Compound, Symmetry, Method, Result
Rb2K3US6, C2/m, r2SCAN+rVV10, site-projected magnetic moment of U -0.20 μB
Rb2Zn3BeF12, R-3m, r²SCAN, site-projected magnetic moment of Zn 0.21 μB
WMnCoIr, Pmmm, r²SCAN, site-projected magnetic moment of W -0.45 μB; site-projected magnetic moment of Mn 2.75 μB; site-projected magnetic moment of Co -1.29 μB; site-projected magnetic moment of Ir -0.06 μB
Fe6Al2B, P-62m, r²SCAN, site-projected magnetic moment of Al -0.11 μB; site-projected magnetic moment of B -0.21 μB
Li3Mn2ZrSe6, C2/m, r²SCAN, site-projected magnetic moment of Mn 4.22 μB; site-projected magnetic moment of Zr 0.06 μB
C18H38Cl4CrO4Zn2, P-1, r2SCAN+rVV10, site-projected magnetic moment of Cr 3.13 μB
AgCuPdF6, P42nm, r2SCAN+U, site-projected magnetic moment of Ag 0.33 μB; site-projected magnetic moment of Cu 0.77 μB; site-projected magnetic moment of Pd -1.01 μB
Th4AmO10, I4/mmm, r²SCAN, site-projected magnetic moment of Am 4.90 μB